DD-RSH-CAM with spin-orbit coupling run on Cs2TeBr6 (P-3m1) finished: theoretical excess of the least direct gap over the band gap by DD-RSH-CAM = 0.34 eV